Compound & Symmetry & Functional & Remark & Result \\
\hline
Cs2MgCdAu2Te4 & C222 & r²SCANh & - & magnetic moment 0.00 μB per formula unit \\
GaGeSe & P6_3mc & r²SCAN+D4 & - & total magnetic moment 0.00 μB per formula unit \\
Sc2Hf2N & P4/mmm & r²SCAN & the magnetic order is undecided & magnetic moment 0.00 μB/formula unit \\
Mg10GdY & C2/m & HSE & another spin order may be lower & magnetic moment 7.41 μB/formula unit \\
Ce2WC2 & P4_2/mnm & r²SCAN & the magnetic order is undecided & total magnetic moment 0.00 μB/formula unit \\
W2FeB6 & R-3m & r²SCAN & - & magnetic moment per formula unit 0.00 μB \\
LuPtSi & Pnma & GGA-PBE & - & total magnetic moment per formula unit 0.00 μ_B \\
Li8Mn3Si4O15 & Cm & HSE & the magnetic order is undecided & total magnetic moment per formula unit 5.00 μ_B \\
PdNi2 & P-3m1 & GGA-PBEsol & doubtful: the run may have ended in a false, metastable or unconverged electronic or spin state & magnetic moment per formula unit 0.00 μB \\
RbEuTe2O8 & C2/c & r²SCAN & - & total spin moment 6.0 μB per formula unit \\
Co2Ni2SiGe & Pm & BLYP & another spin order may be lower & magnetic moment 0.82 μB per formula unit \\
LiSmS2 & R-3m & GGA-PBEsol & 4f moments left out & total spin moment 0.00 μB/formula unit \\
HgCrO4 & C2/c & r²SCAN+U & - & net magnetic moment 0.00 μB per formula unit \\
CsPdTe & Pnma & GGA-PBEsol & - & net magnetic moment 0.00 μB per formula unit \\
ilmenite-type MgSnO3 & R-3 & HSE & - & total magnetic moment per formula unit 0.00 μ_B \\
La2IrI & R-3m & r²SCAN+rVV10 & - & total magnetic moment 0.00 μB/formula unit \\